DFT results

r2SCAN+rVV10 predicts that Ba$_{3}$Hf$_{2}$S$_{7}$ (I4/mmm) has an electron eff. mass (ab plane) of 0.19 m₀.
r2SCAN+rVV10 predicts that Bi$_{2}$CrSe$_{4}$Cl (C2/m) has a conduction-band effective mass along b of 1.0 m₀, a m$_{e}$* at 11° from a of 1.1 m₀ and an electron effective mass m$_{e}$* at 11° from the (001) normal of 1.8 m₀.
r2SCAN+rVV10 predicts that Rb$_{3}$Tm$_{2}$SbTe$_{6}$ (C2/m) has an electron effective mass m$_{e}$* at 5° from the (001) normal of 0.86 m₀, a m$_{e}$* at 5° from a of 1.7 m₀ and a conduction-band effective mass along b of 2.4 m₀.
r2SCAN+U predicts that NaCa$_{2}$CeO$_{4}$ (I4/mmm) has an electron eff. mass (ab plane) of 0.90 m₀ and an electron effective mass m$_{e}$* along the c direction of 0.58 m₀.
r2SCAN+rVV10 predicts that C$_{14}$H$_{12}$CdN$_{8}$S$_{2}$ (P$\bar{1}$) has an electron effective mass along a direction 22° from [1$\bar{1}$0] of 3.3 m₀ and an electron effective mass along a direction 10° from [110] of 9.2 m₀.
r2SCAN+rVV10 predicts that InTeSe (P21/c) has a conduction-band effective mass along b of 0.25 m₀, a CB effective mass m$_{e}$* at 4° from the a* direction of 0.29 m₀ and an electron effective mass at 4° from the c axis of 0.49 m₀.
DFT-r2SCAN gives K$_{3}$Ge$_{2}$Nb$_{3}$O$_{13}$ (P$\bar{6}$2m) an electron effective mass m$_{e}$* along the c direction of 0.48 m₀.
r2SCAN+rVV10 predicts that beta-ZrNCl has an electron eff. mass (ab plane) of 0.54 m₀.
r2SCAN+U gives CaCoRuO$_{6}$ (P312) an electron eff. mass (ab plane) of 3.1 m₀ and an electron effective mass m$_{e}$* along the c direction of 12 m₀.
DFT-r2SCAN predicts that KCaBe2(BO3)2F (P-31c) has an electron eff. mass (ab plane) of 0.69 m₀ and an electron effective mass m$_{e}$* along the c direction of 0.45 m₀.
r2SCAN+rVV10 gives C$_{4}$H$_{8}$Br$_{2}$N$_{4}$ (P2$_{1}$/c) a conduction-band effective mass along b of 1.8 m₀, an electron effective mass m$_{e}$* at 20° from the (001) normal of 19 m₀ and a m$_{e}$* at 20° from a of 35 m₀.
r2SCAN+rVV10 gives CsBiIn$_{2}$Br$_{6}$ (R3) an electron eff. mass (ab plane) of 1.1 m₀ and an electron effective mass m$_{e}$* along the c direction of 2.0 m₀.
r2SCAN+rVV10 predicts that C$_{12}$H$_{14}$FeN$_{4}$O$_{6}$ (P$\bar{1}$) has an electron effective mass along a direction 24° from [1$\bar{1}$$\bar{1}$] of 0.87 m₀, an electron effective mass along a direction 15° from [101] of 1.9 m₀ and an electron effective mass at 12° from the normal to the ac plane of 4.4 m₀.
r2SCAN+rVV10 predicts that Na$_{2}$AgPbCl$_{8}$ (P$\bar{1}$) has an electron effective mass along a direction 2° from [1$\bar{1}$0] of 14 m₀ and an electron effective mass m$_{e}$* at 18° from the (001) normal of 35 m₀.
DFT-r2SCAN gives InRhF6 (R-3) an electron eff. mass (ab plane) of 2.8 m₀ and an electron effective mass m$_{e}$* along the c direction of 1.5 m₀.
r2SCAN+rVV10 predicts that K2AcUSe4 (P2/m) has a m$_{e}$* at 4° from a of 0.32 m₀, a conduction-band effective mass along b of 0.39 m₀ and an electron effective mass m$_{e}$* at 4° from the (001) normal of 0.82 m₀.